Calculated properties

r²SCAN+U+rVV10 shifted to the HSE06 gap gives MnVI4 (space group P2/m) a refractive index at 589 nm (along c) of 2.21, a refractive index at 589 nm (along b) of 2.29 and a refractive index at 589 nm (along a) of 2.29.
r²SCAN shifted to the HSE06 gap predicts that Ba2Pd(AsO4)2 (space group C2/m) has a refractive index at 589 nm (at 4° from c) of 1.72, a refractive index at 589 nm (along b) of 1.78 and a refractive index at 589 nm (nearly perpendicular to the bc plane) of 1.81.
r²SCAN+U+rVV10 shifted to the HSE06 gap gives TcCoO₄Cl (space group P1̄) a refractive index at 589 nm (at 17° from a) of 2.29, a refractive index at 589 nm (at 38° from b) of 2.35 and a refractive index at 589 nm (at 56° from c) of 2.38.
r²SCAN shifted to the HSE06 gap predicts that Rb2PbIn2O6 (space group C2/m) has a refractive index at 589 nm (perpendicular to the ab plane) of 1.88, a refractive index at 589 nm (along a) of 1.99 and a refractive index at 589 nm (along b) of 1.99.
r²SCAN shifted to the HSE06 gap gives Al₉Si₂O₁₉B (space group Cm) a refractive index at 589 nm (at 40° from a) of 1.61, a refractive index at 589 nm (at 42° from c) of 1.62 and a refractive index at 589 nm (along b) of 1.62.
r²SCAN shifted to the HSE06 gap predicts that PuMg₂N₃ (space group Pnma) has a refractive index at 589 nm (along a) of 2.93, a refractive index at 589 nm (along b) of 2.94 and a refractive index at 589 nm (along c) of 2.94.
r²SCAN+rVV10 shifted to the HSE06 gap predicts that Ra(OH)Cl·2H₂O (space group P4/nmm) has a refractive index at 589 nm (across c) of 1.67 and a refractive index at 589 nm (along c) of 1.65.
r²SCAN+rVV10 shifted to the HSE06 gap gives C₁₁H₁₅NO₂ (space group P2₁) a refractive index at 589 nm (at 44° from c) of 1.66, a refractive index at 589 nm (along b) of 1.71 and a refractive index at 589 nm (at 37° from a) of 1.79.
r²SCAN+rVV10 shifted to the HSE06 gap gives Ba₂Si₂Te₅ (space group Pna2₁) a refractive index at 589 nm (along a) of 3.20, a refractive index at 589 nm (along b) of 3.30 and a refractive index at 589 nm (along c) of 3.42.
r²SCAN+rVV10 shifted to the HSE06 gap gives C₄H₂₀B₂₀Te₄ (space group P1̄) a refractive index at 589 nm (at 39° from c) of 1.99, a refractive index at 589 nm (at 23° from b) of 2.05 and a refractive index at 589 nm (at 46° from a) of 2.29.